Computed values

r²SCAN shifted to the HSE06 gap + SOC run on CsTaI6 (C2/c) finished: long-wavelength refractive index = 2.60, ion-clamped dielectric constant = 6.78, refractive index at 589 nm = 2.99, Δn(λ → ∞) = 0.129, birefringence at 589 nm = 0.177, direct optical absorption onset E_onset at 1 μm⁻¹ = 1.41 eV